DFT results

At the r²SCAN level, SrMg$_{11}$Ni (space group C2/m, monoclinic) shows a strontium electric field gradient (V$_{zz}$) of 1.35 ×10²¹ V/m², an EFG asymmetry parameter η at the Sr site of 0.52, an absolute value of the nuclear quadrupole coupling constant of strontium of 9.92 MHz, a frequency of the uppermost Sr NQR line of 1.62 MHz, a nickel electric field gradient (V$_{zz}$) of -0.96 ×10²¹ V/m² and an EFG asymmetry parameter η at the Ni site of 0.30.
At the r2SCAN+rVV10 level, Na$_{2}$PbI$_{4}$ (space group Cmmm, orthorhombic) shows a C11 of 24.2 GPa, a C12 of 6.1 GPa, a C13 of 11.8 GPa, a C22 of 29.8 GPa, a C23 of 6.5 GPa and a C33 of 28.8 GPa.
According to r2SCAN+rVV10, Tl(OH)F$_{2}$·H$_{2}$O (space group Cm, monoclinic) has a heat of formation of -1.39 eV atom⁻¹.
According to r²SCAN, Fe5Al8 (space group I-43m) has a modulus of rigidity of 55.2 GPa, an elastic modulus (E) of 146 GPa, a Poisson's ratio ν of 0.32, a density ρ of 4.81 g/cc, a hydrostatic bulk modulus of 133 GPa and a universal elastic anisotropy index of 0.35.
According to sX-LDA, the (100) surface of SrCaTe4 (space group P4/nbm) (6.8 Å film) has a surface ionization potential of 5.76 eV.
According to r2SCAN+SOC, VFeCoZn (space group F$\bar{4}$3m, cubic) has a Co orbital magnetic moment (spin quantization axis along c) of 0.054 μ_B and an orbital moment μ$_{L}$ of Co for spins parallel to the a axis of 0.053 μ_B.
At the r2SCAN+U level, Cu$_{3}$RhF$_{9}$ (space group Cc, monoclinic) shows a heat of formation of -1.74 eV atom⁻¹.
At the r2SCAN with HSE06 band edges level, an O$_{\mathrm{i}}$ center in Sr$_{2}$Sc$_{2}$(B$_{2}$O$_{5}$)(BO$_{3}$)$_{2}$ (space group P$\bar{1}$, triclinic) (at the chemical potential limit most favorable to the defect) (remark: further charges may be stable) shows a formation energy at the VBM for charge state 0 of 2.61 eV, a formation energy at the VBM for charge state -1 of 4.78 eV and a formation energy at the VBM for charge state -2 of 7.10 eV.
According to r²SCAN, VFePd$_{2}$ (space group P4/mmm, tetragonal) has an average volume per atom of 14.0 Å³ per atom.
At the r²SCAN level, MgNiPd$_{2}$ (space group P4/mmm, tetragonal) shows a magnesium electric field gradient (V$_{zz}$) of -0.08 ×10²¹ V/m², an EFG asymmetry parameter η at the Mg site of 0.00, an absolute value of the nuclear quadrupole coupling constant of magnesium of 0.406 MHz, a frequency of the uppermost Mg NQR line of 0.122 MHz, a nickel electric field gradient (V$_{zz}$) of 6.82 ×10²¹ V/m² and an EFG asymmetry parameter η at the Ni site of 0.00.
At the r2SCAN+SOC level, YRhGe2 (space group Immm) (remark: The undoped crystal's own electrons and holes change the coefficient by 10 μV/K or more up to 10²¹ per cm³ at 300 K, up to 10²¹ at 600 K and up to 10²¹ at 900 K, and the second set's often at heavier doping and lower temperature too. Those values, of which some even have their sign reversed, hang on the overlap, and on giving electrons and holes the same relaxation time) shows a ratio of electrical conductivity to relaxation time at 300 K without doping of 210 ×10¹⁸ per Ω m s, a ratio of electrical conductivity to relaxation time at 600 K without doping of 210 ×10¹⁸ per Ω m s and a ratio of electrical conductivity to relaxation time at 900 K without doping of 210 ×10¹⁸ per Ω m s.
According to HSE06, Ni$_{4}$AgSb (space group C2/m, monoclinic) has a lowest optical-branch frequency at the BZ center (negative for an imaginary mode) of 29.04 cm-1.
At the r²SCAN level, the Mg$_{2}$CuZn (331) surface (space group Fm$\bar{3}$m, cubic) (remark: on (331), C next to Mg, H to Cu and Mg) shows a r2SCAN E$_{act}$ for surface dissociation of CH$_{4}$ (gas-phase initial state) of 1.44 eV and a r2SCAN transition-state energy for CH$_{4}$ dissociation of 1.44 eV.
At the r²SCAN level, Cd$_{3}$Zn$_{5}$S$_{6}$Te$_{2}$ (space group P3m1, trigonal) (ε$_{biax}$ = +1.6% in the (0001) plane, all other strains zero) shows a strain energy of 5.189 meV per atom and an average in-plane stress (tensile positive) of 2.095 GPa.
At the r²SCAN level, Ag2TaV2S6 (space group P-1) shows a site-averaged V spin moment (incl. induced contributions) of 2.26 μ_B.
Experiment gives AlN (P63mc) an electronic permittivity of 4.6. At the r²SCAN level, wurtzite AlN (space group P63mc) shows a phonon frequency ω of the mode with the highest Raman intensity of 664 cm-1, an area percentage of the strongest Raman peak of 47 and an average electronic dielectric constant of 4.20.